Formula, Space group, Theory, Result
monoclinic KBeUS₄, "P2₁/m, No. 11", r2SCAN meta-GGA, "sizes of spin moments (with spin-orbit coupling, U) 1.09 μB"
CuPuBr6, C2/m, r2SCAN+rVV10, "sizes of spin moments (with spin-orbit coupling, Cu) 0.49 μB; sizes of spin moments (with spin-orbit coupling, Pu) 3.87 μB; net spin moment (with spin-orbit coupling) 2.89 μB per formula unit"
rhombohedral Na₂LiNpBr₆, "R3, No. 146", r2SCAN+rVV10, "sizes of spin moments (with spin-orbit coupling, Np) 3.62 μB; net spin moment (with spin-orbit coupling) 3.88 μB per formula unit"
Bi3OsO7, P21, r2SCAN meta-GGA, "sizes of spin moments (with spin-orbit coupling, Os) 1.07 μB"